Calculated properties

According to DD-r2SCANH with spin-orbit coupling, Ca4CoHf5Ti5TaO28 (space group No. 1) has an excess of the least direct gap over the band gap by DD-r2SCANH of 0.02 eV.
At the DD-r2SCANH with spin-orbit coupling level, K2SrV4O12 (space group No. 125) shows an excess of the least direct gap over the band gap by DD-r2SCANH of 0.00 eV.
At the DD-r2SCANH with spin-orbit coupling level, BaHgS2 (space group No. 26) shows an excess of the least direct gap over the band gap by DD-r2SCANH of 0.06 eV.
At the DD-r2SCANH with spin-orbit coupling level, SiAs2S4 (space group No. 5) shows an excess of the least direct gap over the band gap by DD-r2SCANH of 0.24 eV.
At the DD-r2SCANH with spin-orbit coupling level, cristobalite-like GeSe2 (space group I-42d) shows an excess of the least direct gap over the band gap by DD-r2SCANH of 0.36 eV.
According to DD-r2SCANH with spin-orbit coupling, Sn2P2S6 (space group No. 148) has an excess of the least direct gap over the band gap by DD-r2SCANH of 0.25 eV.
According to DD-r2SCANH with spin-orbit coupling, KInSe2 (space group No. 140) has an excess of the least direct gap over the band gap by DD-r2SCANH of 0.00 eV.